brownmillerite (Ca2FeAlO5) / r2SCAN+U / energy above hull 0.0 meV/atom / density 3.73 g/cm³ [experimental value: density 3.77 g/cm³ (celite, 298 K)]
K3Sc2MoO6 (space group C2/m) / r2SCAN+U / energy above hull 2 meV/atom / density 4.04 g/cm³
trigonal Co1 O6 Te1 Zn1 (space group P-31c) / r2SCAN+U / energy above hull 60 meV/atom / density 6.11 g/cm³ / formation energy with spin-orbit coupling -1.187 eV/atom
triclinic C9H14AgN3O5 (space group P-1) / r2SCAN+rVV10 / energy above hull 269 meV/atom / cohesive energy 4.51 eV/atom / density 2.03 g/cm³
tetragonal Cu2 Dy1 Gd1 O2 Se2 (space group P4mm) / r2SCAN (remark: 4f levels left out) / energy above hull 6 meV/atom / density 8.02 g/cm³ / net moment without the 4f moments of Dy 0.00 μB per formula unit
orthorhombic O4 Po1 Sr2 (space group Pbam) / r2SCAN / energy above hull 0.0 meV/atom / cohesive energy 4.71 eV/atom / density 6.52 g/cm³ / formation energy with spin-orbit coupling -2.167 eV/atom
C12H8N6O2S (space group C2/c) / r2SCAN+rVV10 / energy above hull 352 meV/atom / cohesive energy 5.10 eV/atom / density 1.69 g/cm³
SrMg2ReN4 (space group Pmn21) / r2SCAN / energy above hull 59 meV/atom / cohesive energy 4.80 eV/atom / density 5.36 g/cm³ / formation energy with spin-orbit coupling -0.800 eV/atom
trigonal Ag1 F6 Ir1 Na1 (space group P-31c) / r2SCAN / energy above hull 11 meV/atom / cohesive energy 3.72 eV/atom / density 5.50 g/cm³ / formation energy with spin-orbit coupling -1.933 eV/atom
Rb3Cd2SnF9 (space group P-3m1) / r2SCAN / energy above hull 55 meV/atom / cohesive energy 3.69 eV/atom / density 4.67 g/cm³ / formation energy with spin-orbit coupling -2.649 eV/atom
tetragonal Ag1 P1 S3 (space group P42/mnm) / r2SCAN+rVV10 / energy above hull 21 meV/atom / cohesive energy 3.41 eV/atom / density 3.35 g/cm³
CaFe2NpO6 (space group P1) / r2SCAN+U / energy above hull 178 meV/atom / density 6.31 g/cm³